{"formula": "monoclinic PaSr2Tl3Te6", "sg": "C2/m", "xc": "r2SCAN+rVV10", "number of electrons in occupied 6s states per Tl atom": 1.9, "centroid of the occupied Tl 6s PDOS (E_VBM = 0) [eV]": -4.63, "number of electrons in occupied 6p states per Tl atom": 1.1, "number of electrons in occupied 6d states per Pa atom": 2.9, "number of electrons in occupied 5f states per Pa atom": 1.7, "centroid of the occupied Pa 5f PDOS (E_VBM = 0) [eV]": -1.03}
{"formula": "monoclinic Tl3Li2NaBr6", "sg": "C2/m", "xc": "r2SCAN+rVV10 shifted to the HSE06 gap", "refractive index in the long-wavelength limit": 2.06, "ion-clamped dielectric constant": 4.23, "refractive index at 589 nm": 2.14, "Δn (long-wavelength limit)": 0.106, "refractive-index anisotropy at 589 nm": 0.126, "reciprocal dispersive power": 18}
{"formula": "triclinic WTa3Ti2", "sg": "P-1", "xc": "DFT (r2SCAN)", "E_form [eV/atom]": -0.01}
{"formula": "monoclinic RhSc2GeSi", "sg": "C2/m", "xc": "DFT (r2SCAN)", "electric field gradient Vzz at Si [×10²¹ V/m²]": -2.27, "asymmetry parameter of the electric field gradient at Si": 0.60}
{"formula": "monoclinic TlGeTaO5", "sg": "C2/c", "xc": "hybrid DFT (HSE06)", "calculated smallest direct gap [eV]": 2.72, "calculated Eg (with SOC) [eV]": 2.68}
{"formula": "Ag2CuSiSe4", "sg": "I-4", "xc": "DFT (r2SCAN)", "asymmetry parameter of the electric field gradient at Se": 0.11}
{"formula": "cubic Ga2MnO4", "sg": "Fd-3m", "case": "temperature: 300, mass of: Ga, mass: 52.0", "xc": "Boltzmann equation in r2SCAN+U, with Ga's mass set to 52", "remark": "without scattering by spins", "κl,avg (300 K, BTE, r2SCAN+U, mass of one element modified) [W/(m·K)]": 15.86, "phonon thermal conductivity κph in the best heat-conducting direction at 300 K with the mass of one atomic species altered (Boltzmann transport, r2SCAN with a Hubbard U correction) [W/(m·K)]": 15.86, "r2SCAN+U BTE phonon thermal conductivity κph in the direction of poorest heat conduction at 300 K, with one element's atomic mass changed [W/(m·K)]": 15.86, "r²SCAN+U Boltzmann-transport phonon thermal conductivity anisotropy factor (maximum/minimum) at 300 K with one element's atomic mass altered": 1.00, "average κL without isotope scattering at 300 K (r2SCAN+U BTE, one element's mass changed) [W/(m·K)]": 15.92, "κL along a at 300 K (r2SCAN+U BTE, one element's mass changed) [W/(m·K)]": 15.86}
{"formula": "cubic LaB6", "sg": "Pm-3m", "xc": "MS2", "bulk modulus B [GPa]": 184, "observed": "bulk modulus 170 GPa (single crystal, 200 K, ultrasonic)"}
{"formula": "orthorhombic GaMg2PN4", "sg": "Pmn2_1", "case": "neutral vacant N site (Va_N), N-rich chemical potentials", "xc": "r2SCANh", "formation energy E_f [eV]": 3.95}
{"formula": "Er4YAl15", "sg": "R-3m", "xc": "DFT (r2SCAN)", "plasma frequency [eV]": 4.0, "root mean square electron velocity on the Fermi surface [×10⁶ m/s]": 0.66, "electronic density of states N(EF) for both spin directions [per eV per atom]": 0.26, "λep": 0.27, "electron–phonon transport coupling constant λtr": 0.28, "phonon energy ħω where cumulative λtr(ω) reaches λtr/2 [meV]": 24}
{"formula": "Nb2Mo3Se10", "sg": "Cm", "case": "-2.4% biaxial strain in the (001) plane", "xc": "GFN1-xTB (tight binding)", "remark": "doubtful: it relaxed to a cell whose proportions differ from the given one's by over 8%", "volume per atom [A^3/atom]": 18.0}
{"formula": "LaTe2", "sg": "P4/nmm", "xc": "r2SCAN+rVV10", "electric field gradient Vzz at La [×10²¹ V/m²]": -2.22, "asymmetry parameter of the electric field gradient at La": 0.00, "modulus of the lanthanum nuclear quadrupole coupling e²Qq/h [MHz]": 11.1, "La NQR frequency ν_NQR (highest line) [MHz]": 2.37}
{"formula": "tetragonal Cu4Y2GeSi3", "sg": "P-4m2", "xc": "DFT (r2SCAN)", "volume per atom [A^3/atom]": 15.9}
{"formula": "tetragonal Co2BaSb2", "sg": "I4/mmm", "xc": "DFT (PBEsol)", "lowest q = 0 optical phonon frequency ν_opt (minus sign if imaginary) [cm-1]": 58.21}
{"formula": "interface of SrZrxTi1−xO3 (x = 0.25) with AgSbO3, pseudomorphic on SrTiO3(001)", "xc": "a dielectric-dependent hybrid + SOC", "remark": "this method failed a lab check: barrier for electrons", "conduction band step from SrZr0.25Ti0.75O3 to AgSbO3 [eV]": -2.234}
{"formula": "monoclinic FrHCl6", "sg": "C2/m", "xc": "r2SCAN+rVV10", "average electron effective mass [m_0]": 6.20}